compound, symmetry, functional, result
Ag2CuMnF8, I-4m2, r2SCAN+U, conventional cell volume (24 atoms) 319.4 Å³
Ge3P4, "P-43m, cubic", DFT-PBEsol, unit-cell volume (Z = 1) 137.9 Å³; volume per atom 19.70 Å³
zirconium silicate, "C2/c, monoclinic", DFT-r2SCAN, conventional cell volume (Z = 4) 236.8 Å³
Cu2ZrTe3, P21/m, rev-vdW-DF2, cell volume V (Z = 2) 307.2 Å³
SbC2F3, "Pm, monoclinic", r2SCAN+rVV10, unit-cell volume (18 atoms) 246.4 Å³; volume per atom 13.69 Å³
TaNb3Mo, P-1, MACE-MPA-0 (machine-learned potential), unit cell volume 176.6 Å³; number of atoms in the cell 10
Na2Bi2Te3Se, "Imm2, orthorhombic", MACE-MPA-0 (machine-learned potential), conventional cell volume 507.2 Å³; number of formula units Z 2
ThPdSn, F-43m, AM05, unit-cell volume 302.0 Å³; number of formula units Z 4